Computed values

Within r²SCAN with spin–orbit coupling, electrons in BaCu4As2 (R-3m) (remark: The undoped crystal's own electrons and holes change the coefficient by 10 μV/K or more up to 10²¹ per cm³ at 300 K, up to 10²¹ at 600 K and up to 10²¹ at 900 K, and the second set's often at heavier doping and lower temperature too. Those values hang on the overlap, and on giving electrons and holes the same relaxation time. r2SCAN can close a real gap) is found to have a Seebeck coefficient at 600 K (doping 1e+21 per cm³) of -11 μV/K.